First-principles data

formula; space group; theory; enthalpy of formation [eV per atom]
LaTa4Ge2; Cmmm; r2SCAN; -0.37